## CuNa2KO2 in I4mm
r²SCAN results
mean Bader charge (K): 0.77 e
mean Bader charge (Na): 0.85 e
mean Bader charge (Cu): 0.32 e
mean Bader charge (O): -1.39 e

## In3Ir2Y3 in P-62m
r²SCAN results
mean Bader charge (Y): 1.66 e
mean Bader charge (Ir): -1.88 e
mean Bader charge (In): -0.40 e

## NbCoTlSe3 in P21/m
r²SCAN results
mean Bader charge (Tl): 0.59 e
mean Bader charge (Co): 0.36 e
mean Bader charge (Nb): 1.58 e
mean Bader charge (Se): -0.85 e

## RhPtTe2 in R3m
r2SCAN+rVV10 results
mean Bader charge (Pt): -0.51 e
mean Bader charge (Rh): -0.16 e
mean Bader charge (Te): 0.33 e

## Bi2Pb4Te2Se5 in R-3m
r2SCAN+rVV10 results
mean Bader charge (Pb): 0.94 e
mean Bader charge (Bi): 0.89 e
mean Bader charge (Te): -0.45 e
mean Bader charge (Se): -0.93 e

## beta-FeB in Pnma
r²SCAN results
mean Bader charge (Fe): 0.55 e
mean Bader charge (B): -0.55 e

## MnCs2Br2Cl4 in I4/mmm
r2SCAN+U+rVV10 results
mean Bader charge (Cs): 0.86 e
mean Bader charge (Mn): 1.59 e
mean Bader charge (Br): -0.49 e
mean Bader charge (Cl): -0.59 e

## Nb3Ta2Ti2 in C2/m
r²SCAN results
mean Bader charge (Ti): 0.89 e
mean Bader charge (Ta): -0.41 e
mean Bader charge (Nb): -0.32 e

## Zn5La2Ge in Cmcm
r²SCAN results
mean Bader charge (La): 1.45 e
mean Bader charge (Zn): -0.34 e
mean Bader charge (Ge): -1.22 e

## Pd8Cu2Te in C2/m
r²SCAN results
mean Bader charge (Pd): -0.12 e
mean Bader charge (Cu): 0.27 e
mean Bader charge (Te): 0.44 e

## GaAuNi4 in C2/m
r²SCAN results
mean Bader charge (Ni): 0.03 e
mean Bader charge (Au): -0.63 e
mean Bader charge (Ga): 0.52 e

## UY3Li4Te8 in R-3m
r2SCAN+rVV10 results
mean Bader charge (Li): 0.91 e
mean Bader charge (Y): 1.86 e
mean Bader charge (U): 1.69 e
mean Bader charge (Te): -1.36 e